Sr₂InGaTe₅ in No. 36 by r2SCAN+rVV10 -> band-gap shift per unit pressure -43.1 meV/GPa, computed volume deformation potential of the band gap aV 1.48 eV, computed slope of the minimum direct gap vs. ln(V/V0) 0.66 eV, K 34.4 GPa
Sr₂Zn₂Sb₂O in No. 194 by DFT (r2SCAN) -> band-gap shift per unit pressure -28.3 meV/GPa, computed volume deformation potential of the band gap aV 1.53 eV, computed slope of the minimum direct gap vs. ln(V/V0) -1.26 eV, K 54.1 GPa
MgBeSi₂P₄ in No. 82 by DFT (r2SCAN) -> band-gap shift per unit pressure -26.1 meV/GPa, computed volume deformation potential of the band gap aV 2.30 eV, computed slope of the minimum direct gap vs. ln(V/V0) 2.30 eV, K 88.0 GPa
CsCu₂NbTe₄ in No. 33 by r2SCAN+rVV10 -> band-gap shift per unit pressure -55.1 meV/GPa, computed volume deformation potential of the band gap aV 1.08 eV, computed slope of the minimum direct gap vs. ln(V/V0) 0.94 eV, K 19.6 GPa